formula, space group, theory, remark, result
PtRhCuAl₃, "Pmm2, no. 25", DFT-r2SCAN, -, unit cell volume (6 atoms) 97.05 Å³
Ca₆ZrO₈, "Fm3̄m, no. 225", DFT-r2SCAN, -, conventional cell volume 868.8 Å³; number of formula units Z 4
fcc zirconium, -, DFT-PBEsol, -, unit cell volume 88.96 Å³; number of atoms in the cell 4
Ti2Ge, I4/mmm, DFT-r2SCAN, -, unit cell volume 195.4 Å³; number of atoms in the cell 12
ZrW₂S₅Se, "Cm, no. 8", rVV10, -, cell volume V (Z = 2) 372.9 Å³; volume per atom 20.72 Å³
BiSb3Ge2O10, P1, DFT-PBEsol, -, unit cell volume (16 atoms) 230.7 Å³
Rb₃KSe₂, "P4̄m2, no. 115", WC, -, cell volume V 245.7 Å³; number of formula units Z 1; volume per atom 40.95 Å³
TiSeTe, "P3̄m1, no. 164", rVV10, -, unit cell volume (Z = 2) 150.2 Å³
ScVPt, "F4̄3m, no. 216", DFT-PBE, -, volume of the unit cell (12 atoms) 243.1 Å³
Ti₄TaV₃C₄, "R3m, no. 160", SG4, -, "conventional cell volume (hexagonal axes, 36 atoms) 437.1 Å³"
In₃Al₃P₅As, "Pmm2, no. 25", DFT-PBE, -, cell volume (Z = 1) 286.6 Å³
Ta5VAu2, P-4m2, MACE-MPA-0 (machine-learned potential), -, volume of the conventional unit cell 135.5 Å³; number of formula units Z 1; volume per atom 16.93 Å³
LiRhAl₂, "Fm3̄m, no. 225", vdW-DF-cx, -, unit cell volume (16 atoms) 220.2 Å³
InSiI5, P21/m, DFT-r2SCAN, -, unit-cell volume (Z = 2) 618.2 Å³; volume per atom 44.16 Å³
MoSiGe, P3212, DFT-r2SCAN, -, unit-cell volume 127.3 Å³; number of formula units Z 3
Li3SbS4, P-43m, MACE-MPA-0 (machine-learned potential), -, unit cell volume 179.3 Å³; number of atoms in the cell 8; volume per atom 22.41 Å³
Tl3BO3, P63/m, DFT-r2SCAN, -, cell volume (Z = 2) 281.0 Å³; volume per atom 20.07 Å³
Sr₂Bi₂Te₅, "P3̄m1, no. 164", DFT-r2SCAN, -, cell volume (Z = 1) 333.4 Å³; volume per atom 37.04 Å³
Ga₃AlN₄, "Pm, no. 6", GFN1-xTB (tight binding), -, volume of the conventional unit cell 102.4 Å³; number of formula units Z 1
MgPbMn₂Te₄, "R3m, no. 160", HSE12s, not the ground state, "unit cell volume (hexagonal axes, Z = 3) 877.7 Å³; volume per atom 36.57 Å³"
LiTa2C3, C2/m, DFT-r2SCAN, -, unit cell volume 265.7 Å³; number of atoms in the cell 24
EuAg₂GeSi, "I4mm, no. 107", PET-OMat-S (machine-learned potential), -, conventional cell volume 204.4 Å³; number of atoms in the cell 10
Au₂Cu, "C2/m, no. 12", DFT-PBEsol, -, unit cell volume (Z = 2) 90.91 Å³
hexagonal yttrium disilicide, -, DFT-HSE06, -, conventional cell volume 56.94 Å³; number of formula units Z 1
ZrMo₃B₂C₂, "Amm2, no. 38", DFT-r2SCAN, -, unit cell volume (Z = 2) 176.0 Å³; volume per atom 11.00 Å³
SrWO4, P4/nbm, DFT-r2SCAN, -, cell volume 174.7 Å³; number of formula units Z 2; volume per atom 14.56 Å³
Ge₅SnN₈, "Pm, no. 6", DFT-PBE, -, volume of the unit cell (14 atoms) 187.8 Å³; volume per atom 13.41 Å³
CsMo₃Te₃, "P6₃/m, no. 176", SevenNet-l3i5+D3(BJ) (machine-learned potential), -, unit cell volume 401.3 Å³; number of formula units Z 2
Zr₂VIn₃, "R3̄m, no. 166", DFT-HSE06, -, "volume of the conventional unit cell (hexagonal axes, 18 atoms) 379.8 Å³; volume per atom 21.10 Å³"
FeSi4P4, P1, DFT-r2SCAN, -, unit-cell volume (Z = 1) 143.2 Å³
SbAsN₂O₂, "P1, no. 1", DFT-r2SCAN, -, unit cell volume 104.1 Å³; number of formula units Z 1
LiMo₂O₄, "P1̄, no. 2", r2SCAN+rVV10, -, unit cell volume (14 atoms) 149.2 Å³